DFT results

Compound, Symmetry, Theory, Result
Ga5P3Te3, Pmm2, r2SCAN+rVV10, CV at 50 K 82 J/(mol K); CV at 100 K 158 J/(mol K); CV at 200 K 228 J/(mol K); CV at 298 K 251 J/(mol K); CV at 600 K 268 J/(mol K); CV at 1000 K 272 J/(mol K)
Ag4Au5Sn, P4/mmm, DFT-r2SCAN, hull distance 58 meV/atom; E_coh 3.22 eV/atom; Fermi-level density of states 0.28 per eV per atom; Sommerfeld parameter γ from the bare DOS at EF 6.5 mJ/(mol K²); density 13.9 g/cm3; energy of formation including the spin-orbit interaction -0.023 eV/atom
AlTe, C2/m, r2SCAN+rVV10, CV at 50 K 17.6 J/(mol K); CV at 100 K 29.8 J/(mol K); CV at 200 K 41.8 J/(mol K); CV at 298 K 45.8 J/(mol K); CV at 600 K 48.8 J/(mol K); CV at 1000 K 49.4 J/(mol K)
YZnIn, P-6m2, DFT-r2SCAN, hull distance 56 meV/atom; E_coh 3.20 eV/atom; Fermi-level density of states 0.54 per eV per atom; Sommerfeld parameter γ from the bare DOS at EF 3.84 mJ/(mol K²); density 6.60 g/cm3